Sc3InN0.25C0.75 (Pm-3m, no. 221), chemically disordered alloy by DFT (r2SCAN) => E_form -0.93 eV atom⁻¹
Ti2Mo3Si4 (P21/c, no. 14) by DFT (r2SCAN) => E_form -0.58 eV atom⁻¹
Sr3SbAs (Pmmn, no. 59) by r2SCAN+rVV10 => E_form -1.30 eV atom⁻¹
Hf3Pt2Al4 (C2/m, no. 12) by DFT (r2SCAN) => E_form -0.83 eV atom⁻¹
CaPdAuSn2 (P4/nmm) by DFT (r2SCAN) => E_form -0.60 eV atom⁻¹
CaIr4B4 (P42/nmc, no. 137) by DFT (r2SCAN) => E_form -0.46 eV atom⁻¹
In7P4Sb3 (R3m) by BEEF-vdW => E_form -0.11 eV atom⁻¹
ZnSe (P4/nmm, no. 129), treated as non-magnetic by r2SCAN+rVV10 => E_form -0.64 eV atom⁻¹; vs experiment: ZnSe (F-43m): formation enthalpy -163.18 kJ/mol
NaLiSnAs2 (C2/m, no. 12) by r2SCAN+rVV10 => E_form -0.45 eV atom⁻¹
Cs4AuI7 (C2/m, no. 12) by r2SCAN+rVV10 => E_form -1.17 eV atom⁻¹
Si2Ge3C (Imm2) by r2SCAN-L => E_form 0.30 eV atom⁻¹
wurtzite HgSe by DFT (r2SCAN) => E_form -0.25 eV atom⁻¹; vs experiment: HgSe (F-43m): formation enthalpy -43.3 kJ/mol, or -0.224 eV/atom
Ag2OsCl4F2 (C2/m, no. 12) by r2SCAN+rVV10 => E_form -0.95 eV atom⁻¹
Rb3LiU2Te6 (C2/m) by r2SCAN+rVV10 => E_form -1.19 eV atom⁻¹
Ba3SrBi2In2S10 (Cm, no. 8) by PET-OMat-S+D3(BJ) (machine-learned potential) => E_form -1.39 eV atom⁻¹
Pt3CuAl4 (Pmmm, no. 47) by DFT (PBEsol) => E_form -0.79 eV atom⁻¹
MgZnSi (F-43m) by GAM => E_form 0.45 eV atom⁻¹
ScV2N3 (Immm) by DFT (r2SCAN) => E_form -1.46 eV atom⁻¹
PtNb2S4Se2 (C2/m, no. 12) by r2SCAN+SOC (remark: doubtful: it includes the strain energy of another functional's geometry) => E_form -0.94 eV atom⁻¹
Y3Au2Zn9 (Immm) by DFT (r2SCAN) => E_form -0.47 eV atom⁻¹
SrNiPN (P4/nmm, no. 129) by DFT (r2SCAN) => E_form -1.03 eV atom⁻¹
Sr2NbO4 (I4/mmm, no. 139) by DFT (r2SCAN) => E_form -3.04 eV atom⁻¹
AgBiS2 (R-3m) by r2SCAN+rVV10 => E_form -0.27 eV atom⁻¹; vs experiment: AgBiS2 (phase not stated): formation enthalpy -118.6 kJ/mol (298 K, EMF)
RaHfTe3 (Pnma, no. 62) by r2SCAN+rVV10 => E_form -1.35 eV atom⁻¹